Simulation summary

Calculations on a dilute Cu solute in Hf2GaN [P63/mmc] with r²SCAN yield a copper heat of solution of 0.54 eV, a solution enthalpy ΔH_sol of Cu at the solid solubility limit of 0.73 eV, a lattice volume change per dissolved copper atom of -0.7 Å^3 and an enthalpy of solution at saturation relative to that from the pure element of 0.19 eV.